First-principles data

With r2SCAN, against HSE06's band edges, we obtain for antimony at the oxygen position in triclinic Ba2O7V2 in No. 2 a defect emission peak energy of 2.73 eV and a classical capture barrier of 2.51 eV.